DFT results

Formula; Space group; Functional; Incompressibility [GPa]
Be3N2; Ia-3d; DFT-r2SCAN; 220
cubic Cl6 Mn1 Rb2; Fm-3m; r2SCAN+U+rVV10; 19